First-principles data

AlBaCuPd [R3m, rhombohedral]
functional: DFT (r2SCAN)
cell volume V (hexagonal axes): 287.9 Å³
number of formula units Z: 3